1. Nb2Se3 (space group P21/m): PET-OMat-S (machine-learned potential) unit cell volume (10 atoms) 208.5 Å³, volume per atom 20.85 Å³
2. ZrHf3O8 (space group I-42m, #121): SevenNet-l3i5 (machine-learned potential) unit cell volume (24 atoms) 273.3 Å³, volume per atom 11.39 Å³
3. Ca4As2Se (space group R-3m, #166): DFT-r2SCAN unit cell volume (hexagonal axes, Z = 3) 588.4 Å³, volume per atom 28.02 Å³
4. MoTiSi2 (space group Pmm2, #25): DFT (LDA) unit cell volume (Z = 1) 56.22 Å³
5. Sc4InAl2GaN8 (space group P2/m): DFT-r2SCAN unit cell volume 169.6 Å³, number of formula units Z 1
6. CdSb4Se7 (space group P-3m1, #164): r2SCAN+D4 unit cell volume (Z = 1) 319.7 Å³
7. hexagonal Y2O2S (space group P-3m1): MACE-MPA-0 (machine-learned potential) unit cell volume 83.56 Å³, number of formula units Z 1
8. TiSnSr2O6 (space group I4/m, #87): rigid-ion Morse (force field) (remark: doubtful) unit cell volume (20 atoms) 254.7 Å³